Q: What does r2SCAN+U give for Sr$_{2}$CoIrO$_{6}$ (space group #2)?
A: The enthalpy of formation is -2.03 eV/atom.

Q: What does r2SCAN+rVV10 give for Li$_{2}$Mg$_{3}$Si$_{2}$ (space group #160)?
A: The enthalpy of formation is -0.24 eV/atom.

Q: What does r2SCAN give for Eu(HF2)2 (space group Fddd)?
A: The enthalpy of formation is -2.73 eV/atom.

Q: What does r2SCAN give for skutterudite IrAs$_{3}$?
A: The enthalpy of formation is -0.50 eV/atom.

Task: estimate the PBEsol result for MnFe$_{4}$Co$_{2}$Pd (space group #131).
Answer: enthalpy of formation 0.12 eV/atom

Task: estimate the r2SCAN result for CoPdSe$_{3}$ (space group #2).
Answer: enthalpy of formation -0.25 eV/atom

Task: estimate the r2SCAN+rVV10 result for NbCo2CdP3 (space group Pmm2).
Answer: enthalpy of formation -0.33 eV/atom

Task: estimate the r2SCAN result for Pd2ErSi2 (space group #139).
Answer: enthalpy of formation -0.96 eV/atom

Q: What does r2SCAN+U+rVV10 give for Rb$_{2}$WCl$_{4}$F$_{2}$ (space group #12)?
A: The enthalpy of formation is -2.12 eV/atom.

Task: estimate the r2SCAN result for Ba$_{4}$LuPt$_{3}$O$_{12}$ (space group #12).
Answer: enthalpy of formation -2.12 eV/atom

Q: What does r2SCAN give for Li$_{4}$MgZr$_{3}$N$_{6}$ (space group #156)?
A: The enthalpy of formation is -1.33 eV/atom.

Task: estimate the r2SCAN+SOC result for RbRaF$_{6}$ (space group #143).
Answer: enthalpy of formation -2.20 eV/atom

Q: What does r2SCAN give for Sn$_{3}$Si$_{4}$C$_{3}$ (space group #8)?
A: The enthalpy of formation is 0.37 eV/atom.

Q: What does LDA give for Al$_{2}$ZnSnN$_{4}$ (space group #6)?
A: The enthalpy of formation is -1.07 eV/atom.

Task: estimate the r2SCAN result for Zr$_{2}$Ni$_{9}$In (space group #123).
Answer: enthalpy of formation -0.30 eV/atom

Q: What does r2SCAN+rVV10 give for K$_{2}$Sc$_{2}$NpSe$_{6}$ (space group #12)?
A: The enthalpy of formation is -1.81 eV/atom.

Q: What does PBEsol give for LaCd5 (space group P6/mmm)?
A: The enthalpy of formation is -0.24 eV/atom.

Task: estimate the r2SCAN+rVV10 result for Cs4KCuO2S (space group P4/mmm).
Answer: enthalpy of formation -1.19 eV/atom

Task: estimate the r2SCAN+rVV10 result for spinel MgSc$_{2}$Te$_{4}$.
Answer: enthalpy of formation -1.32 eV/atom

Task: estimate the HSE06 result for Mg2CdHg3O6 (space group C2/m) (remark: doubtful: it includes the strain energy of another functional's geometry).
Answer: enthalpy of formation -1.24 eV/atom

Task: estimate the r2SCAN result for TlBiO$_{4}$ (space group #13).
Answer: enthalpy of formation -0.83 eV/atom

Task: estimate the r2SCAN+rVV10 result for Hg$_{5}$Se$_{4}$S (space group #160).
Answer: enthalpy of formation -0.22 eV/atom

Q: What does r2SCAN give for Ca$_{6}$RuGa$_{2}$ (space group #189)?
A: The enthalpy of formation is -0.19 eV/atom.

Task: estimate the HSE06 result for InGaNBi (space group #156).
Answer: enthalpy of formation 0.21 eV/atom